Simulation summary

* Pb2SnTiO6 [P4mm, No. 99]: DFT-PBE unit cell volume 147.2 Å³, number of atoms in the cell 10
* Ca2IrPtSn4 [Amm2, No. 38]: DFT (r2SCAN) unit-cell volume (Z = 2) 361.8 Å³